## CaEu2AsCl3 in P4/mmm, no. 123
r2SCAN+rVV10 results
nearest-neighbour Ca–As distance: 2.90 Å
nearest-neighbour Eu–Cl distance: 2.90 Å

## CmHPo in P-6m2, no. 187
DFT-r2SCAN results
minimum Cm–H interatomic distance: 2.39 Å
nearest-neighbour H–Po distance: 3.26 Å

## Hf3As2 in Pnma, no. 62
DFT-r2SCAN results
nearest-neighbour Hf–As distance: 2.67 Å

## NiRh4CuIn2 in P4/mmm
DFT-r2SCAN results
nearest-neighbour Ni–Rh distance: 2.66 Å
nearest-neighbour Rh–In distance: 2.66 Å
nearest-neighbour Rh–Cu distance: 2.68 Å

## Ca3ZnO4 in P4/mmm, no. 123
DFT-r2SCAN results
nearest-neighbour Zn–O distance: 2.15 Å
nearest-neighbour Ca–O distance: 2.19 Å

## K2NaCdI6 in P1, no. 1
r2SCAN+rVV10 results
nearest-neighbour Cd–I distance: 2.78 Å
nearest-neighbour Na–I distance: 3.28 Å
nearest-neighbour K–I distance: 3.33 Å

## YRhPd2B in P4/mmm, no. 123
DFT-r2SCAN results
nearest-neighbour Rh–B distance: 2.07 Å
nearest-neighbour Pd–B distance: 2.15 Å
nearest-neighbour Y–Pd distance: 2.98 Å

## Rb2LiCu3F12 in R-3m, no. 166
DFT-r2SCAN results
nearest-neighbour Cu–F distance: 1.84 Å
nearest-neighbour Li–F distance: 2.01 Å
nearest-neighbour Rb–F distance: 2.92 Å

## La2Ni3AgSn4 in P-4m2, no. 115
DFT-r2SCAN results
nearest-neighbour Ni–Sn distance: 2.52 Å
nearest-neighbour Ag–Sn distance: 2.68 Å
nearest-neighbour La–Sn distance: 3.39 Å

## Cs3HgBr5 in Pnma, no. 62
r2SCAN+rVV10 results
nearest-neighbour Hg–Br distance: 2.60 Å
nearest-neighbour Cs–Br distance: 3.47 Å

## Cs2AmO2Cl4 in C2/m, no. 12
r2SCAN+rVV10 results
nearest-neighbour Am–O distance: 1.73 Å
nearest-neighbour Am–Cl distance: 2.66 Å
nearest-neighbour Cs–O distance: 3.41 Å

## C12H11BrO4S in P-1, no. 2
r2SCAN+rVV10 results
nearest-neighbour C–H distance: 1.08 Å
nearest-neighbour C–O distance: 1.21 Å
shortest C–C bond length: 1.36 Å
nearest-neighbour O–S distance: 1.50 Å
nearest-neighbour C–Br distance: 1.91 Å